Calculated properties

| Compound | Space group | Functional | Remark | Result |
|---|---|---|---|---|
| CuAlBr4 | I-4 | r2SCAN | - | unit cell volume (Z = 2) 355.3 Å³; volume per atom 29.61 Å³ |
| hexagonal AuRhO2 | P6_3/mmc | r2SCAN-L | - | unit cell volume 103.8 Å³; number of atoms in the cell 8 |
| pyrite IrO2 | - | MACE-MPA-0 (machine-learned potential) | - | unit cell volume (12 atoms) 122.1 Å³ |
| hexagonal Ni6BSn2 | P-62m | MACE-MPA-0 (machine-learned potential) | - | unit cell volume 113.2 Å³; number of atoms in the cell 9 |
| InGaTe2 | R-3m | LDA | - | unit cell volume (hexagonal axes) 310.8 Å³; number of atoms in the cell 12 |
| rhombohedral CoFe | R-3m | EAM (force field) | - | unit cell volume (hexagonal axes) 67.76 Å³; number of atoms in the cell 6 |
| tetragonal BaY2O2 | I4/mmm | r2SCAN | - | unit cell volume 291.6 Å³; number of atoms in the cell 10; volume per atom 29.16 Å³ |
| orthorhombic CsLaCuTe3 | Cmcm | r2SCAN+rVV10 | - | unit cell volume (24 atoms) 875.5 Å³ |
| trigonal CrTi3S6 | P-31c | r2SCAN | - | unit cell volume (Z = 2) 354.0 Å³; volume per atom 17.70 Å³ |
| hexagonal MgMn2 | P6_3/mmc | r2SCAN | - | unit cell volume 202.7 Å³; number of atoms in the cell 12 |
| BaGeSb | P-6m2 | HSE03 | - | unit cell volume 99.88 Å³; number of formula units Z 1; volume per atom 33.29 Å³ |
| orthorhombic CdBeS2 | Pna2_1 | r2SCAN+rVV10 | - | unit cell volume 302.4 Å³; number of formula units Z 4 |
| cubic V3Al2C | P4_132 | r2SCAN | - | unit cell volume 292.6 Å³; number of formula units Z 4; volume per atom 12.19 Å³ |
| orthorhombic Be2CdSSe2 | Cmc2_1 | r2SCAN | - | unit cell volume (Z = 4) 464.8 Å³ |
| monoclinic Cs2ZrSnTe4 | P2/c | r2SCAN+rVV10 | - | unit cell volume 604.0 Å³; number of atoms in the cell 16 |
| cubic Li3Au | Fm-3m | PBEsol | - | unit cell volume (Z = 4) 240.5 Å³; volume per atom 15.03 Å³ |
| NbTa2Mo | F-43m | BLYP | - | unit cell volume 289.5 Å³; number of formula units Z 4 |
| cubic LiRhH3 | Pm-3m | r2SCAN | - | unit cell volume (5 atoms) 39.25 Å³ |
| tetragonal CuIn3Sb2Te2 | P-4m2 | LDA | - | unit cell volume 248.7 Å³; number of formula units Z 1; volume per atom 31.09 Å³ |
| Mg8ZnN6 | P63/mcm | r2SCAN | - | unit cell volume 372.0 Å³; number of formula units Z 2 |
| tetragonal Tl2SbBi | P4/mmm | PBE+D3(BJ) | - | unit cell volume (Z = 1) 118.2 Å³ |
| tetragonal Mn3NbFe2 | P4/mmm | SevenNet-0 (machine-learned potential) | doubtful: it relaxed to a cell whose proportions differ from the given one's by over 8% | unit cell volume (6 atoms) 73.09 Å³ |
| trigonal Mo3IrCuAl3 | P3m1 | PET-MAD-S 1.6 (machine-learned potential) | - | unit cell volume (8 atoms) 124.9 Å³ |
| NaNi2Ga | Fm-3m | r2SCAN | - | unit cell volume 208.5 Å³; number of formula units Z 4 |
| rhombohedral Cr4Mn5Sn2 | R-3m | PBEsol | - | unit cell volume (hexagonal axes, 33 atoms) 403.9 Å³ |
| rhombohedral CaBi2ZrO6 | R-3 | optB88-vdW | - | unit cell volume (hexagonal axes, Z = 3) 461.0 Å³ |
| orthorhombic Zr3FeC | Cmcm | r2SCAN | - | unit cell volume (20 atoms) 344.6 Å³ |
| trigonal Sr3Zr2PbO9 | P-3m1 | SCAN | - | unit cell volume 218.3 Å³; number of atoms in the cell 15 |
| Ta3In | Pm-3n | r2SCAN | - | unit cell volume (8 atoms) 148.8 Å³ |
| orthorhombic LaScAl2O6 | Imm2 | r2SCAN | - | unit cell volume (20 atoms) 205.4 Å³ |
| orthorhombic Ni3B | Pnma | LDA | - | unit cell volume (Z = 4) 141.1 Å³ |
| trigonal La2Y3ScS9 | P3m1 | r2SCAN | - | unit cell volume (15 atoms) 360.8 Å³ |